hybrid DFT (HSE06) gives Pb3Sn3S2Te4 (Pm) a minimum distance from Sn to its nearest neighbors of 2.677 angstrom and a d_max from Sn to its first coordination shell of 3.534 angstrom.